{"formula": "CsLiO", "sg": "R-3m", "xc": "optB86b-vdW", "volume of the conventional unit cell (hexagonal axes, Z = 6) [Å³]": 351.0}
{"formula": "Sn2ZrTiO6", "sg": "Pmm2", "xc": "MACE-MPA-0 (machine-learned potential)", "remark": "doubtful: it relaxed to a cell whose proportions differ from the given one's by over 8%", "unit cell volume [Å³]": 150.2, "number of formula units Z": 1}